DFT results

| Compound | Symmetry | Theory | Result |
|---|---|---|---|
| zinc-blende beryllium sulfide | F-43m, No. 216 | r2SCAN+rVV10 | unit cell volume (Z = 4) 114.6 Å³ |
| In3Al2GaSb6 | P31m, No. 157 | MACE-MPA-0 (machine-learned potential) | unit-cell volume 395.2 Å³; number of formula units Z 1; volume per atom 32.93 Å³ |
| SrPbC4N4S4 | C2 | SevenNet-l3i5 (machine-learned potential) | unit-cell volume 558.1 Å³; number of atoms in the cell 28 |
| Ba20OTe19 | P-1, No. 2 | DFT (r2SCAN) | unit cell volume 3503 Å³; number of formula units Z 2; volume per atom 43.79 Å³ |
| Ga8As7P | P3m1, No. 156 | DFT (PBEsol) | unit cell volume 356.9 Å³; number of formula units Z 1 |
| half-Heusler LiGaSn | - | r2SCAN+rVV10 | unit-cell volume (Z = 4) 250.0 Å³ |
| HfSiO4 | P-421m | MACE-MPA-0 (machine-learned potential) | cell volume (Z = 2) 121.5 Å³ |
| Mg2Cd2S3Se | Cmmm, No. 65 | PBEsol+D3(BJ) | unit cell volume 301.4 Å³; number of formula units Z 2; volume per atom 18.84 Å³ |
| RuCo11 | Pmm2, No. 25 | MACE-MPA-0 (machine-learned potential) | conventional cell volume (12 atoms) 134.0 Å³ |
| Nb2PtNi | P4/mmm | HSEsol+SOC | cell volume V 58.61 Å³; number of formula units Z 1 |
| Gd4ZnAl | I422, No. 97 | DFT (PBE) | volume of the unit cell 335.3 Å³; number of atoms in the cell 12 |
| Cu3PSSe3 | Cm, No. 8 | MN15 | unit cell volume (Z = 2) 317.6 Å³ |
| La3Y3Al2 | P-6m2, No. 187 | DFT (r2SCAN) | cell volume 233.5 Å³; number of atoms in the cell 8 |
| BaMgInSn2 | I-4m2, No. 119 | hybrid DFT (HSE06) | unit cell volume 302.9 Å³; number of atoms in the cell 10 |
| Lu4SeS3 | Pm-3m, No. 221 | hybrid DFT (HSE06) | unit cell volume 161.2 Å³; number of formula units Z 1; volume per atom 20.15 Å³ |
| calcium chloride | Fm-3m, No. 225 | DFT (PBEsol) | conventional cell volume 291.3 Å³; number of atoms in the cell 12 |
| HfBe2 | P6/mmm | DFT (r2SCAN) | volume of the conventional unit cell 39.18 Å³; number of formula units Z 1 |
| InBi3Se2Te4 | Imm2 | DFT (r2SCAN) | conventional cell volume (20 atoms) 628.0 Å³ |
| boron arsenide | R-3m, No. 166 | PET-OMat-S (machine-learned potential) | unit-cell volume (hexagonal axes, 12 atoms) 169.9 Å³; volume per atom 14.16 Å³ |
| Zn2SnGeO6 | R3, No. 146 | MACE-MPA-0+D3(BJ) (machine-learned potential) | cell volume V (hexagonal axes) 318.4 Å³; number of atoms in the cell 30 |
| Au2NaAg5 | Cmmm, No. 65 | PET-MAD-S 1.6 (machine-learned potential) | unit-cell volume (16 atoms) 284.1 Å³ |
| SrCd4Al | Cmmm | DFT (PBEsol) | cell volume V 280.1 Å³; number of atoms in the cell 12 |
| Pt3Li3ZnSn | Pmm2, No. 25 | DFT (LDA) | conventional cell volume 115.0 Å³; number of formula units Z 1 |
| CdHgZn2Se4 | P3m1, No. 156 | Stillinger-Weber (force field) | cell volume 201.5 Å³; number of formula units Z 1 |
| C14H10CdN12S2 | P2_1/c, No. 14 | r2SCAN+rVV10 | volume of the conventional unit cell (Z = 2) 886.9 Å³ |
| Cd2Sn2Hg4Te7S | I4/mmm, No. 139 | DFT (PBEsol) | volume of the unit cell 870.0 Å³; number of atoms in the cell 32 |
| K2CdSiSe4 | I-42m, No. 121 | PET-OMAD-S (machine-learned potential) | conventional cell volume 421.7 Å³; number of atoms in the cell 16; volume per atom 26.36 Å³ |
| wurtzite indium phosphide | P6_3mc, No. 186 | rev-vdW-DF2 | unit cell volume 104.0 Å³; number of atoms in the cell 4; volume per atom 26.01 Å³ |
| V5In | Cmmm, No. 65 | hybrid DFT (HSE06) | unit cell volume 171.6 Å³; number of formula units Z 2 |
| Ru4B5P | P-6m2 | DFT (r2SCAN) | volume of the unit cell 100.1 Å³; number of atoms in the cell 10 |
| ZrAu2Zn | P4/mmm, No. 123 | DFT (r2SCAN) | unit cell volume (4 atoms) 70.20 Å³ |
| Sr2HfZrO6 | I4/m, No. 87 | DFT (PBEsol) | conventional cell volume 272.0 Å³; number of formula units Z 2 |